Computed values

r2SCAN+rVV10 gives Pm-3m SmRh(110) on I-42m Cu2CdGeTe4(110) a minimum distance across the interface d_min of 2.58 Å and an interface dipole Δ of -1.36 eV. r²SCAN gives tetragonal Sr₂AuGa₃Sn₄ (No. 115) a 5d orbital population per Au atom (occupied states) of 9.7, a DOS-weighted average of E − E_F over occupied Au 5d states of -4.90 eV, a 4s orbital population per Ga atom (occupied states) of 1.2, a DOS-weighted average of E − E_F over occupied Ga 4s states of -6.60 eV, a 4p orbital population per Ga atom (occupied states) of 2.3 and a DOS-weighted average of E − E_F over occupied Ga 4p states of -3.71 eV. r²SCAN predicts that hexagonal BiSF (No. 186) has a formation enthalpy of -1.3 eV atom⁻¹. r²SCAN predicts that Ti3InAl2 (P4/mmm) has a bulk resistivity times mean free path along the axis where the product is largest of 39.5 ×10⁻¹⁶ Ω m². r²SCAN gives KTl2Cu2F7 (I4/mmm) a calculated electronic band gap of 0.0 eV. r2SCAN+SOC predicts that electrons in orthorhombic BaCaMgTe₃ (No. 63) has a thermoelectric power at 900 K and a carrier density of 1e+18 cm⁻³ of -540 μV/K, a thermoelectric power at 900 K and a carrier density of 1e+19 cm⁻³ of -344 μV/K and a thermoelectric power at 900 K and a carrier density of 1e+20 cm⁻³ of -162 μV/K. r2SCAN+rVV10 gives rhombohedral Y₈PdGe₃Te₄ (No. 166) a mean Bader atomic volume of yttrium of 16.6 Å^3, a mean Bader atomic volume of palladium of 34.0 Å^3, a mean Bader atomic volume of germanium of 35.5 Å^3 and a mean Bader atomic volume of tellurium of 40.5 Å^3. r2SCAN+rVV10 shifted to the HSE06 gap predicts that triclinic SbSeS₅ (No. 1) has a calculated onset energy in excess of the band gap E_g of 0.04 eV, a threshold energy for direct absorption of 10 per micrometer of 2.81 eV, an absorption coefficient at 589 nm from direct transitions of 0.00 per μm and a limiting efficiency of a 0.5-micrometre-thick solar cell based on the direct absorption spectrum of 13.5 %. r²SCAN gives a (101)-oriented surface of orthorhombic Y₃SeO₇ (No. 20) (terminated by Y (out of Y₂Se), with YSe (out of Y₂Se), Y, O, O and O beneath) a surface energy of 1.3 J/m2. PET-OMat-S (machine-learned potential) gives Cu3AgGe2S4Se2 (P1) a formation enthalpy of -0.3 eV atom⁻¹. r²SCAN gives orthorhombic Pd₃Si (No. 62) a pressure coefficient of the highest-frequency mode of 3.0 cm-1/GPa, a Grüneisen parameter of the highest-frequency mode of 1.32, a lowest Grüneisen parameter among modes from 50 cm-1 upward of 1.0 and a K of 173 GPa. r2SCAN+rVV10 predicts that rhombohedral Na₂SeI₆ (No. 148) has a calculated minimum direct band gap of 1.89 eV and a calculated E_g^SOC of 1.57 eV. r2SCAN+rVV10 gives tetragonal Sr₂ZnBi₅ (No. 107) a D(E_F) of 0.52 per eV per atom. r2SCAN+SOC predicts that AgInSe2 (R3m) (remark: The undoped crystal's own electrons and holes change the coefficient by 10 μV/K or more up to 10²⁰ per cm³ at 300 K, up to 10²¹ at 600 K and up to 10²¹ at 900 K, and the second set's often at heavier doping and lower temperature too. Those values, of which some even have their sign reversed, hang on the overlap, and on giving electrons and holes the same relaxation time. r2SCAN can close a real gap. HSE06 gives these bands no gap) has an intrinsic Seebeck coefficient at room temperature of -32 μV/K, an intrinsic Seebeck coefficient at 600 K of -25 μV/K and an intrinsic Seebeck coefficient at 900 K of -17 μV/K. r²SCAN predicts that rhombohedral TlYTe₂ (No. 166) has a calculated electronic band gap of 0.9 eV. r²SCAN predicts that tetragonal Mg₂Pt₅GaB₂ (No. 127) has a Pt 5d PDOS at E_F (states/eV/Pt atom) of 0.29, a Ga 4s PDOS at E_F (states/eV/Ga atom) of 0.062, a Ga 4p PDOS at E_F (states/eV/Ga atom) of 0.30 and a B 2p PDOS at E_F (states/eV/B atom) of 0.30.